First-principles data

LDA predicts that LiTlSe (P4/nmm) has a total magnetic moment per formula unit of 0.00 μB.
HSEsol predicts that Hg2AgSi2F13 (P-1) has a magnetic moment of 0.00 μB per formula unit.
HISS gives Cr2Tl4F2I3Cl3 (C2) (remark: another spin order may be lower) a magnetic moment of 8.00 μB/formula unit.
r²SCAN predicts that Zr4C3N (P6_3/mmc) has a total magnetic moment of 0.00 μB per formula unit.
r²SCAN predicts that NpB2 (P6/mmm) has a total magnetic moment of 2.89 μB per formula unit.
r²SCAN predicts that Y8Pd2Zn (C2/m) has a total magnetic moment per formula unit of 0.4 μB.
PW91 predicts that MoCrTaC3 (P3m1) (remark: another spin order may be lower) has a magnetic moment of 1.76 μB per formula unit.
r²SCAN gives Ba24RhB8O24P7 (P-3m1) a magnetic moment of 0.00 μB per formula unit.
r²SCAN predicts that Ba3Ru2O9 (R-3c) has a magnetic moment of 4.00 μB per formula unit.
GGA-PBE gives VNiBa2O6 (P4/mmm) (remark: another spin order may be lower) a total magnetic moment per formula unit of 1.54 μB.
r²SCAN predicts that PbZr2C MAX phase has a total magnetic moment of 0.00 μB per formula unit.
r2SCAN+rVV10 predicts that CdAgTlSe2 (P3m1) has a total magnetic moment per formula unit of 0.00 μB.
HSE predicts that TiTaHf2O8 (C222) (remark: another spin order may be lower) has a total magnetic moment of 1.00 μB per formula unit.
r²SCAN predicts that NaV3Ni2O8 (Cm) (remark: another spin order may be lower) has a magnetic moment per formula unit of 1.89 μB.
r²SCAN predicts that LiZr2N3 (P3112) has a M_tot per f.u. of 0.00 Bohr magnetons.
r2SCAN+U gives VMg4O5 (I4/m) a magnetic moment of 0.00 μB/formula unit.
GGA-PBE predicts that Cu8BaP4 (I4/m) has a M_tot per f.u. of 0.00 Bohr magnetons.
GGA-PBE gives CuPt2Co (P2/m) (remark: another spin order may be lower) a total magnetic moment of 2.23 μB per formula unit.
r2SCAN+rVV10 predicts that MoTa3S8 (Cm) has a total spin moment of 0.00 μB per formula unit.
r²SCAN gives GeTcO3 (R-3) a magnetic moment of 0.00 μB per formula unit.
GGA-PBEsol predicts that BaCuO2 (Pmma) has a net moment of 0.34 μB/formula unit.
GGA-PBE gives NbRuBa2O6 (Fm-3m) a net magnetic moment of 1.00 μB/formula unit.
LDA gives ZnCuIrMn (F-43m) (remark: not the ground state) a total spin moment of 3.55 μB per formula unit.
r²SCAN predicts that HfZn4N4 (P1) has a net moment per formula unit of 0.00 μB.
r²SCAN predicts that Al3Pd2U (P6/mmm) (remark: not the ground state) has a total spin moment of 2.49 μB per formula unit.
r²SCAN predicts that Hf2Ti5N9 (C2/m) has a total magnetic moment per formula unit of 0.00 μB.
r²SCAN predicts that Ba7CuRu16O48 (Cm) has a M_tot per f.u. of 0.64 Bohr magnetons.
r²SCAN predicts that Ni7Ge (Fm-3m) has a magnetic moment per formula unit of 3.81 μB.
r2SCAN+rVV10 gives Bi2MnO6 (P-31m) (remark: other calculations of this phase find no net moment) a total magnetic moment per formula unit of 2.91 μB.
r²SCAN gives Rb2TlInH4 (C2/m) a total spin moment of 0.00 μB/formula unit.
r²SCAN gives CoIr2Sc3 (P-3m1) (remark: other calculations of this phase find no net moment) a total spin moment of 0.52 μB/formula unit.
vdW-DF2 gives Fe7Pd (I4/mmm) (remark: another spin order may be lower) a total spin moment per formula unit of 18.54 μB.